Formula, Space group, Functional, Result
SrIr2Si2, Fddd, r2SCAN, N_4d(EF) of Sr in states/(eV·Sr atom) 0.25; N_5d(EF) of Ir in states/(eV·Ir atom) 0.21; N_3p(EF) of Si in states/(eV·Si atom) 0.18
GeW18S35, P3m1, vdW-DF3-opt2, average volume per atom 17.8 Å^3/atom